DFT results

formula & space group & case & method & remark & result \\
\hline
YInSe$_{3}$ & P3m1 & at a temperature of 300 K & r2SCAN+rVV10 & - & median v$_{g}$ (heat carriers, highest-κ direction) 1.5 km/s; κ-weighted median phonon lifetime for transport along the most conductive direction 21 ps \\
CrSi2-type TaGe$_{2}$ & - & - & PBEsol + spin-orbit coupling & - & superconducting gap Δ 0.22 meV; relative spread of the superconducting gap 26 %; superconducting London penetration depth 65 nm; SC coherence length (ξ) 290 nm; phonon-enhanced Sommerfeld coefficient 4.4 mJ/(K² mol of formula units); N(E$_{F}$) for both spins 0.41 per eV per atom \\
As$_{2}$SeS$_{2}$ & R$\bar{3}$m & - & r2SCAN+rVV10 & has imaginary modes; without LO-TO splitting & highest phonon wavenumber at q = 0 (without LO–TO splitting) 327 cm-1 \\
Co$_{2}$FeGeO$_{6}$ & R3 & - & r2SCAN+U and HSE06 & - & C$_{15}$ -1.3 GPa \\
Sr$_{2}$Eu$_{2}$P$_{2}$O & I4/mmm & - & r2SCAN+rVV10 & - & spontaneous magnetization 0.93 T; spin polarization of the density of states at the Fermi level 80 % \\
ScCuAuGa & F$\bar{4}$3m & - & r2SCAN & - & C$_{abs}$/V of a small sphere in water (400–700 nm) 20 μm²/μm³; C$_{abs}$/V of a small sphere in water (700–1350 nm) 4.0 μm²/μm³ \\
Ruddlesden-Popper Sr$_{2}$TiO$_{4}$(101) slab & - & terminated by half a layer of O, with Sr beneath, from the bulk band edges & HSE06 & - & CBM depth below vacuum 1.71 eV \\
Mg2GaCrN4 & Pmn21 & - & r2SCAN & - & spontaneous magnetization 0.12 T \\